| compound | symmetry | system | method | result | lab value |
|---|---|---|---|---|---|
| AuRb$_2$Cl | R$\bar{3}$m | - | PBEsol | lowest zone-center optical phonon frequency (negative if imaginary) 52.20 cm⁻¹; mean high-frequency relative permittivity 3.142; static refractive index n(0) averaged over directions 1.772; Δn (n$_e$ − n$_o$) -0.073 | - |
| CsBr | P63/mmc | (10-10) surface, 12.9 Å film | PBEsol | theoretical minimum vertical band gap 3.885 eV | bulk CsBr (Pm-3m): band gap 7.18 eV |
| Au$_3$La$_3$Sb$_4$ | I$\bar{4}$3d | absolute temperature 300 K | r2SCAN+rVV10 | phonon frequency below which 50% of the heat is carried for a grain size of 100 nm 34 cm⁻¹; phonon frequency below which 90% of the heat is carried for a grain size of 100 nm 92 cm⁻¹ | - |
| LaRaCl$_4$ | C2/c | - | r2SCAN+rVV10 | N(E$_F$) including spin-orbit coupling 0.06 per eV per atom | - |
| Zr3GeO8 | P-43m | on the lattice of Zr3SnO8 | G0W0+BSE | ground-state direct-exciton binding energy 0.796 eV; first bright exciton energy E$_X$ 4.760 eV; n(589 nm) with excitonic effects 2.254 | - |
| YB2C | Pbam | (010) surface, ending in B over B and C | r2SCAN | WF 4.04 eV | - |
| Mo$_3$Ti$_2$ | R$\bar{3}$m | - | r2SCAN | average formation energy E$_f$ for a vacancy set 2.39 eV | - |
| GaMg$_3$Sc$_4$ | P4/mmm | - | r2SCAN | electric field gradient V$_{zz}$ at Ga -3.08 ×10²¹ V/m²; (V$_{xx}$ − V$_{yy}$)/V$_{zz}$ at the Ga site 0.06; Ga quadrupolar coupling constant C$_Q$ (absolute value) 12.7 MHz; highest Ga NQR frequency 6.37 MHz | - |